{"compound": "Hf2Ag2ZnF14", "space_group": "C2/m", "method": "SevenNet-l3i5 (machine-learned potential)", "bulk modulus [GPa]": 72}
{"compound": "cubic GaN (111)B/SiC (111)A (F-43m) heterojunction, lattice match 4", "method": "r²SCAN+rVV10", "remark": "not checked against measurements", "valence offset (film less substrate) [eV]": -1.20, "conduction offset (film less substrate) [eV]": -0.73, "experiment": "the interface of SiC with GaN: valence band offset = 1.02 eV (in size, on 6H-SiC, type-II), conduction band offset = 0.62 eV (in size, on 6H-SiC, type-II)"}
{"compound": "orthorhombic SnBeAsP", "space_group": "I212121", "system": "mobile holes (h⁺)", "method": "HSE06+SOC", "highest power factor over relaxation time (300 K) [×10¹⁰ W/(m K² s)]": 7.9, "highest power factor over relaxation time (600 K) [×10¹⁰ W/(m K² s)]": 29, "highest power factor over relaxation time (900 K) [×10¹⁰ W/(m K² s)]": 58}
{"compound": "tetragonal Sr2Pt3Ga4Sn intermetallic", "space_group": "P-4m2", "method": "GGA-PBEsol", "density of states within about 0.4 eV of the Fermi level [states/eV per atom]": 0.459}
{"compound": "La3Co4Ga2", "space_group": "C2/m", "method": "r²SCAN", "resistivity times mean free path along worst axis [×10⁻¹⁶ Ω m²]": 69.0}
{"compound": "tetragonal Hf3MoRu2 intermetallic", "space_group": "P4/mmm", "system": "(110) surface, t_film = 9.1 Å", "method": "optB88-vdW", "remark": "doubtful: it includes the strain energy of another functional's geometry", "surface energy [J/m2]": 2.52}
{"compound": "beta-trisilicon tetranitride", "space_group": "P63/m", "system": "Hf_Si–Hf_Si center", "method": "PBE0", "binding energy (positive if they attract) (Hf_Si(0) + Hf_Si(0) → Hf_Si–Hf_Si(0)) [eV]": 0.00, "binding energy (positive if they attract) (Hf_Si(-1) + Hf_Si(0) → Hf_Si–Hf_Si(-1)) [eV]": 0.60, "binding energy (positive if they attract) (Hf_Si(-1) + Hf_Si(-1) → Hf_Si–Hf_Si(-2)) [eV]": 0.53}
{"compound": "rhombohedral iridium(VI) oxide", "space_group": "R-3c", "method": "r²SCAN", "wavelength (dip in reflectance) [nm]": 600, "reflectance (dip in reflectance) [%]": 39}
{"compound": "rhombohedral Ta2ZnGa3 intermetallic", "space_group": "R-3m", "method": "HSE", "calculated band gap [eV]": 0.00}
{"compound": "orthorhombic barium strontium magnesium selenide (BaSr2MgSe4)", "space_group": "Cmcm", "method": "r²SCAN+rVV10", "elastic constant (C44) [GPa]": 8.3, "elastic constant (C55) [GPa]": 24.7, "elastic constant (C66) [GPa]": 31.9}
{"compound": "In7AlAs8", "space_group": "F-43m", "method": "r²SCAN+rVV10", "shear modulus [GPa]": 30.1, "Young's modulus [GPa]": 77.6, "Poisson ratio": 0.29, "density [g/cm³]": 5.42, "hydrostatic bulk modulus [GPa]": 62.0, "universal anisotropy index": 0.67}
{"compound": "Nb3B3C", "space_group": "Cmcm", "method": "r²SCAN", "field gradient Vzz (C) [×10²¹ V/m²]": -0.91, "field gradient's asymmetry (C)": 0.08}
{"compound": "Ba3Sn2", "space_group": "P43212", "system": "B on Sn's site", "method": "HSE", "remark": "further charges may be stable", "transition level above valence band (+1/0) [eV]": 0.31, "transition level below conduction band (+1/0) [eV]": 0.44, "transition level above valence band (0/-1) [eV]": 0.53, "transition level below conduction band (0/-1) [eV]": 0.23}
{"compound": "orthorhombic niobium rhodium carbide (Nb3RhC)", "space_group": "Cmcm", "method": "r²SCAN", "elastic constant (C11) [GPa]": 327, "elastic constant (C12) [GPa]": 195, "elastic constant (C13) [GPa]": 163, "elastic constant (C22) [GPa]": 311, "elastic constant (C23) [GPa]": 163, "elastic constant (C33) [GPa]": 398}
{"compound": "Tl2AgU2S6", "space_group": "C2/m", "method": "r²SCAN+rVV10", "energy above hull [meV/atom]": 30, "cohesive energy [eV/atom]": 4.62, "density [g/cm³]": 6.54}
{"compound": "monoclinic CaZn2O10P2", "space_group": "C2/c", "method": "r²SCAN shifted to the HSE06 gap", "refractive index at long wavelengths": 1.58, "electronic permittivity": 2.50, "refractive index at 589 nm": 1.60, "birefringence at long wavelengths": 0.026, "birefringence at 589 nm": 0.028, "Abbe number": 47}